DFT results

| compound | symmetry | system | measured | functional | remark | calculated band gap [eV] |
|---|---|---|---|---|---|---|
| α-dineodymium trisulfide | - | - | Nd2S3 (phase not stated): band gap = 2.65 eV | DFT-HSE06 | 4f levels left out | 1.53 |
| NiGaSbS4 | P2/m, no. 10 | - | - | r2SCAN+rVV10 | - | 1.12 |
| KCuSe | P63/mmc | - | - | DFT-HSE06 | - | 1.42 |
| InAlP2 | I-42d | - | Al0.5In0.5P (alloy, F-43m): smallest direct gap = 2.61 eV (film, 6e+17 carriers per cm³, p-type cladding layer in laser structure, photoreflectance) | DFT-HSE06 | - | 2.34 |
| CsCuPTe2Se | P21/c, no. 14 | - | - | DFT-HSE06 | - | 1.96 |
| NaSr2CuTi2Ta2O12 | P42/n, no. 86 | - | - | DFT-HSE06 | - | 1.23 |
| MgGa2S3Se | P1, no. 1 | - | - | M06 | - | 4.18 |
| HfRu2Te6 | Pbca, no. 61 | - | - | r2SCAN+rVV10 | - | 0.00 |
| C7H6CuIN4 | P-1, no. 2 | - | - | DFT-HSE06 | - | 2.48 |
| Y6Si2AsTe3 | C2/m, no. 12 | - | - | r2SCAN+rVV10 | - | 0.00 |
| Fe6GaGe | P4/mmm, no. 123 | - | - | DFT (LDA) | - | 0.00 |
| Heusler HfNi2Ga | - | - | - | HSEsol | - | 0.00 |
| Sb2S3 | - | sheet | - | HSE06@PBE | - | 2.00 |
| copper(II) tetracyanidoborate | C2/m, no. 12 | - | - | r2SCAN+D3(BJ)-ATM | - | 1.65 |
| Rb2IrCl2Br4 | I4/mmm | on the lattice of Cs2IrCl2Br4 | - | MS-PBEl | - | 0.00 |
| Sr2La4Mg2RuO12 | P4/nmm | - | - | DFT-r2SCAN | - | 0.00 |
| BeTlCl3 | C2/m, no. 12 | - | - | DFT (LDA) | - | 3.84 |
| Mg6GaAl2 | C2/c, no. 15 | - | - | DFT-r2SCAN | - | 0.00 |
| ScAlO3 | R-3 | - | - | DFT-HSE06 | - | 6.39 |
| NaBi3O4I2 | Amm2, no. 38 | - | - | DFT-HSE06 | - | 2.67 |
| Mo2RuRh3Si2 | I4mm | - | - | DFT-HSE06 | - | 0.00 |
| Mg2WPt3 | P4/mmm | - | - | SOGGA | - | 0.00 |
| BaFeN3 | Pmc21, no. 26 | - | - | DFT-HSE06 | - | 1.09 |
| Cs4Ag2BiSb | Amm2 | - | - | DFT-HSE06 | - | 1.68 |
| ZrTi4Ir | C2/m | - | - | DFT-HSE06 | - | 0.00 |
| MnRhCoAl | P-42m | - | - | DFT (LDA) | - | 0.00 |
| IrNb9S20 | P-1, no. 2 | - | - | DFT-HSE06 | - | 0.00 |
| BaSi7P10 | P1, no. 1 | - | - | DD-r2SCANH with spin-orbit coupling | - | 1.45 |
| KLiMgO2 | C2/m, no. 12 | - | - | DFT-HSE06 | - | 5.13 |
| Sn2Ta2O7 | Cmc21, no. 36 | - | - | DFT-HSE06 | - | 2.84 |
| BeInAl2AsTeSe3 | P1, no. 1 | - | - | DFT-r2SCAN | - | 2.48 |
| Mn4FePtNi4 (110) surface | P4/m, no. 83 | d_slab = 4.7 Å | - | DFT-HSE06 | - | 0.00 |